DFT results

formula	symmetry	functional	mean Y Bader volume [Å^3]	mean Sn Bader volume [Å^3]	mean N Bader volume [Å^3]
Y3SnN2	P6_3/mmc, #194	r2SCAN	14.7	34.8	16.5